Calculated properties

With r2SCAN + SOC, we obtain for holes in BaAgF5 (space group P-1) (remark: The undoped crystal's own electrons and holes change the coefficient by 10 μV/K or more up to 10¹⁸ per cm³ at 900 K, and the second set's often at heavier doping and lower temperature too. Those values hang on the gap, and on giving electrons and holes the same relaxation time. r2SCAN usually makes a gap too narrow. HSE06 gives these bands a gap of 2.98 eV) a Seebeck coefficient (1e+18 cm⁻³ doping, 600 K) of 780 μV/K, a Seebeck coefficient (1e+19 cm⁻³ doping, 600 K) of 582 μV/K, a Seebeck coefficient (1e+20 cm⁻³ doping, 600 K) of 383 μV/K and a Seebeck coefficient (1e+21 cm⁻³ doping, 600 K) of 180 μV/K. With r2SCAN+U, we obtain for Na4NiRhO6 (space group C2) a closest Rh–O contact distance of 1.94 Å, a closest Ni–O contact distance of 2.01 Å and a closest Na–O contact distance of 2.23 Å. Calculations on MgAg2SnS4 (space group P-42m) ((001) plane strained biaxially by -3%) with rVV10 yield a mean atomic volume of 24.0 Å³/atom. Calculations on FrPdPo (space group C2/m) with r2SCAN+rVV10 yield a real dielectric function ε1(633 nm) of 4.7 and an imaginary part of the dielectric function at 633 nm of 1.9.